1. AgCuAl₄ in P4/mmm: r²SCAN conventional cell volume (6 atoms) 102.5 Å³, volume per atom 17.08 Å³
2. PdSnSeS₂ in C2/m: rev-vdW-DF2 unit cell volume (20 atoms) 496.6 Å³, volume per atom 24.83 Å³
3. CsMgScS₃ in Cmcm: r2SCAN+rVV10 unit cell volume (Z = 4) 618.7 Å³
4. NbZr₂Zn₃ in P4/mmm: r2SCAN+rVV10 cell volume V (6 atoms) 104.2 Å³
5. Cd₃Ge₅Se₂Te₆ in Cm: GGA-PBEsol cell volume V (Z = 2) 809.3 Å³
6. NiHf(BO₃)₂ in Pnn2: r2SCAN+U cell volume V 208.0 Å³, number of atoms in the cell 20
7. Na2ZnSnS4 in I-42m: SCAN unit cell volume 393.0 Å³, number of atoms in the cell 16
8. KMgH₃ in Pm-3m: vdW-DF-cx volume of the unit cell 65.82 Å³, number of atoms in the cell 5
9. Y₄AsPTe₂ in P2/m: r2SCAN+rVV10 volume of the conventional unit cell 209.4 Å³, number of formula units Z 1
10. CaZnGe in P6₃/mmc: LDA unit cell volume 120.7 Å³, number of formula units Z 2, volume per atom 20.12 Å³
11. Ta₈CuAuGa₂ in P422: r²SCAN unit cell volume (12 atoms) 203.4 Å³
12. NbCo₂Cu in Immm: r²SCAN cell volume (8 atoms) 97.43 Å³
13. Ta₃W in R-3m: r²SCAN conventional cell volume (hexagonal axes) 208.5 Å³, number of formula units Z 3, volume per atom 17.38 Å³
14. RbTbSe₂ in R-3m: r2SCAN0 cell volume (hexagonal axes, 12 atoms) 368.8 Å³
15. Hf₃SiO₈ in Immm: GGA-PBEsol cell volume V 267.4 Å³, number of formula units Z 2
16. Nb₃CAs in Pnma: r²SCAN volume of the conventional unit cell (20 atoms) 297.4 Å³
17. Na₂MgSnS₄ in I-4: r2SCAN+rVV10 unit-cell volume 397.0 Å³, number of atoms in the cell 16
18. ScNbNi₂Ge₂ in R3m: r²SCAN unit-cell volume (hexagonal axes) 286.0 Å³, number of formula units Z 3
19. Mg in Fm-3m: GGA-PBE volume of the conventional unit cell 92.15 Å³, number of atoms in the cell 4, volume per atom 23.04 Å³
20. ordered Cd₀.₅Zn₀.₅Sc₂O₄ in F-43m: RPBE unit cell volume (56 atoms) 737.2 Å³, volume per atom 13.16 Å³
21. In7Sn2 in P-31m: HSE12s volume of the unit cell 240.9 Å³, number of atoms in the cell 9
22. Fe3Al in P4/mmm: r²SCAN conventional cell volume (4 atoms) 48.84 Å³
23. TbIn₂Ga in Fm-3m: MACE-MPA-0 (machine-learned potential) cell volume 408.7 Å³, number of formula units Z 4, volume per atom 25.54 Å³
24. MnCo2 in P-3m1: GGA-PBEsol conventional cell volume (3 atoms) 29.94 Å³